Calculated properties

Task: estimate the PET-OMat-S (machine-learned potential) result for GeNi<sub>3</sub>Pt<sub>3</sub>Si<sub>2</sub> (P-6, no. 174).
Answer: unit cell volume 119.0 Å³ and number of atoms in the cell 9

Q: What does PET-OMat-S (machine-learned potential) give for Ag9Pt (P4/mmm)?
A: The unit cell volume (10 atoms) is 175.2 Å³.

Task: estimate the MACE-MPA-0 (machine-learned potential) result for In4Ge2TeS (I-4).
Answer: unit cell volume 493.9 Å³, number of formula units Z 2 and volume per atom 30.87 Å³

Q: What does GGA-PBEsol give for InAl2Sb3 (I-4m2)?
A: The unit cell volume is 371.8 Å³, the number of atoms in the cell is 12 and the volume per atom is 30.99 Å³.

Task: estimate the GGA-PBE result for GeHfO<sub>8</sub>Si<sub>2</sub> (I-4m2, no. 119).
Answer: unit cell volume (Z = 2) 250.6 Å³ and volume per atom 10.44 Å³

Task: estimate the GGA-PBE result for sodium hydroxide (NaOH) (P2<sub>1</sub>2<sub>1</sub>2<sub>1</sub>, no. 19).
Answer: unit cell volume 141.0 Å³ and number of atoms in the cell 12

Task: estimate the r²SCAN result for BiO<sub>13</sub>P<sub>3</sub>Sr<sub>4</sub> (P2<sub>1</sub>/m, no. 11).
Answer: unit cell volume (42 atoms) 596.0 Å³

Task: estimate the r2SCAN+D3(BJ) result for AlIn<sub>2</sub>N<sub>5</sub>Sc<sub>2</sub> (R3m, no. 160).
Answer: unit cell volume (hexagonal axes, 30 atoms) 334.3 Å³ and volume per atom 11.14 Å³

Q: What does r2SCAN+rVV10 give for Au<sub>4</sub>GePd<sub>4</sub> (I4/mmm, no. 139)?
A: The unit cell volume is 287.3 Å³ and the number of formula units Z is 2.

Task: estimate the r²SCAN result for Ge<sub>3</sub>Se<sub>2</sub>SnTe<sub>2</sub> (P4mm, no. 99).
Answer: unit cell volume (8 atoms) 212.3 Å³ and volume per atom 26.54 Å³

Q: What does r2SCAN+rVV10 give for C<sub>34</sub>H<sub>26</sub> (P-1, no. 2)?
A: The unit cell volume is 561.0 Å³, the number of atoms in the cell is 60 and the volume per atom is 9.350 Å³.

Q: What does r²SCAN give for Cs<sub>3</sub>F<sub>12</sub>Mn<sub>4</sub> (P4/mmm, no. 123)?
A: The unit cell volume (Z = 1) is 300.2 Å³.

Task: estimate the r²SCAN result for Ge<sub>2</sub>HfRu<sub>4</sub>Ti (R-3m, no. 166).
Answer: unit cell volume (hexagonal axes, 24 atoms) 345.4 Å³

Q: What does r2SCAN+rVV10 give for F<sub>6</sub>FeY (Fm-3m, no. 225)?
A: The unit cell volume is 549.5 Å³, the number of atoms in the cell is 32 and the volume per atom is 17.17 Å³.

Task: estimate the r²SCAN result for B<sub>4</sub>Ni<sub>3</sub>W (Cm, no. 8).
Answer: unit cell volume (16 atoms) 139.7 Å³

Task: estimate the PET-OMat-S (machine-learned potential) result for CrO<sub>4</sub>Ti (Pmn2<sub>1</sub>, no. 31).
Answer: unit cell volume (Z = 2) 135.3 Å³

Q: What does r²SCAN give for Ba4Mg3Ag (P4/mmm)?
A: The unit cell volume is 318.9 Å³, the number of formula units Z is 1 and the volume per atom is 39.86 Å³.

Task: estimate the HSE result for Cd<sub>3</sub>Mg<sub>2</sub>S<sub>3</sub>Se<sub>2</sub> (Imm2, no. 44).
Answer: unit cell volume 513.2 Å³, number of formula units Z 2 and volume per atom 25.66 Å³

Task: estimate the HSE result for AlAsN<sub>3</sub>Sb<sub>3</sub> (Pm, no. 6).
Answer: unit cell volume 152.0 Å³ and number of atoms in the cell 8

Task: estimate the DFT-LDA result for HfS<sub>4</sub>Sn (P-4m2, no. 115).
Answer: unit cell volume (6 atoms) 123.2 Å³

Task: estimate the GGA-PBEsol result for LiLaSn2O6 (P4/mmm).
Answer: unit cell volume 131.7 Å³ and number of formula units Z 1

Q: What does SevenNet-0 (machine-learned potential) give for Co<sub>6</sub>MoNb (P-6m2, no. 187)?
A: The unit cell volume (Z = 1) is 94.80 Å³ and the volume per atom is 11.85 Å³.

Q: What does mBEEF give for La4S2TeSeH4 (C2/m)?
A: The unit cell volume (Z = 2) is 474.2 Å³.

Task: estimate the PBEsol+D3 result for K2BiSbO6 (R3).
Answer: unit cell volume (hexagonal axes) 493.3 Å³ and number of formula units Z 3

Task: estimate the r²SCAN result for WMoO6 (P4mm).
Answer: unit cell volume (8 atoms) 112.5 Å³

Q: What does r2SCAN+rVV10 give for AsNiSc (Pnma, no. 62)?
A: The unit cell volume (Z = 4) is 180.1 Å³.

Q: What does GGA-PBEsol give for CuIn<sub>4</sub>Pd (I422, no. 97)?
A: The unit cell volume is 233.8 Å³ and the number of atoms in the cell is 12.

Task: estimate the r²SCAN result for BiCu6Se6 (Pnma).
Answer: unit cell volume (52 atoms) 1038 Å³

Task: estimate the r2SCAN+rVV10 result for F<sub>6</sub>O<sub>11</sub>P<sub>4</sub>Zr<sub>2</sub> (C2/m, no. 12).
Answer: unit cell volume 1247 Å³, number of formula units Z 4 and volume per atom 13.55 Å³

Q: What does r2SCAN+SOC give for AlHf<sub>3</sub>Ru<sub>4</sub> (Pmmm, no. 47)?
A: The unit cell volume (Z = 1) is 127.8 Å³.

Task: estimate the GGA-PBEsol result for Co<sub>6</sub>FeMnSi<sub>8</sub> (R3, no. 146).
Answer: unit cell volume (hexagonal axes) 512.9 Å³ and number of formula units Z 3

Q: What does SevenNet-l3i5 (machine-learned potential) give for 10H-zinc(II) sulfide?
A: The unit cell volume is 404.9 Å³, the number of formula units Z is 10 and the volume per atom is 20.24 Å³.